rev-vdW-DF2 run on BrCl (Cmcm, No. 63) finished: density = 3.35 g/cm³, energy above competing phases = -14 meV/atom
r²SCAN+rVV10 run on Cs2ThUSe6 (Fm-3m) finished: density = 5.94 g/cm³, energy above competing phases = 69 meV/atom, cohesive energy = 4.56 eV/atom
r2SCAN run on UGeTe (P4/nmm) (remark: the magnetic order is undecided) finished: net moment = 0.8 μB/atom
r2SCAN run on ZrO2 (P21/m) finished: net moment = 0.0 μB/atom